DFT results

According to r2SCAN+rVV10, In$_2$BrCl (space group Pmc2$_1$) has a calculated energy band gap of 1.22 eV.
According to r²SCAN, LaPdGe (space group I41md) has a La 5d PDOS at E$_F$ (states/eV/La atom) of 0.55, a La 4f PDOS at E$_F$ (states/eV/La atom) of 0.086, a Pd 4d PDOS at E$_F$ (states/eV/Pd atom) of 0.25, a Ge 4s PDOS at E$_F$ (states/eV/Ge atom) of 0.012 and a Ge 4p PDOS at E$_F$ (states/eV/Ge atom) of 0.65.
According to GGA-PBEsol, YbNi$_2$Si$_2$ (space group I4/mmm) (+0.75% biaxial strain in the (100) plane) has an atomic volume of 14.5 Å³ per atom.
According to r²SCAN, CoPTe (space group Pca2$_1$) has an elastic stiffness C44 of 84.6 GPa, an elastic stiffness C55 of 93.2 GPa and an elastic stiffness C66 of 84.6 GPa.
At the r2SCAN+rVV10 level, Sr$_3$In$_2$P$_4$ (space group Pnnm) shows a relative change in cell parameter a (%) for a relative volume change of 1% of 0.66, a per cent change in b-axis length for a unit-cell volume change of 1 per cent of 0.18 and a Δc/c (%) per 1% ΔV/V of 0.16.
According to r2SCAN+rVV10, EuCsAsS3 (space group P21/c) has an elastic stiffness C11 of 47.4 GPa, an elastic stiffness C12 of 17.3 GPa, an elastic stiffness C13 of 17.2 GPa, an elastic stiffness C22 of 48.6 GPa, an elastic stiffness C23 of 19.0 GPa and an elastic stiffness C33 of 38.6 GPa.
At the r²SCAN level, Sc4NiIr2 (space group R-3m) shows a mass per unit volume of 8.08 g/cm^3, an energy above the convex hull of competing phases of -9 meV atom⁻¹, a cohesive energy (E$_{coh}$) of 5.83 eV/atom and a DOS at the Fermi level of 0.51 per eV per atom.
At the r2SCAN with HSE06 band edges level, the point defect P$_\text{Si}$ in GeSi$_3$O$_8$ (space group P3$_2$21) (site 3a at 0.73 0 2/3) shows a zero-phonon line energy E$_{ZPL}$ for capture of a hole by the defect with charge -1 of 4.86 eV, a lattice reorganization energy λ (h⁺ capture, initial q = -1) of 2.07 eV, an emission peak energy for radiative hole capture in charge state -1 of 2.78 eV and a full width at half maximum of the emission band at 300 K for hole capture at charge -1 of 0.90 eV.
At the r²SCAN level, YCo2As2 (space group P4/nmm) shows a total magnetic moment per atom of 0.17 Bohr magnetons per atom.
According to HSE06 + spin-orbit coupling, CuSi$_2$P$_3$ (space group Cc) has a S$_{undoped}$(600 K) of -148 uV/K and a S$_{undoped}$(900 K) of -121 uV/K.
At the HSE level, GaIn$_3$AlN$_5$ (space group R3m) (-2.25% uniaxial strain along [11-20], other dimensions held) shows an average nearest-neighbor distance ⟨d$_{NN}$⟩ of 2.002 Å, a shortest Ga nearest-neighbour distance of 1.911 Å and a largest Ga–ligand distance in the first coordination shell of 2.031 Å.
According to HSE, NaCuHgHfO$_4$ (space group Pbcm) has an atomic volume of 15.1 Å³ per atom.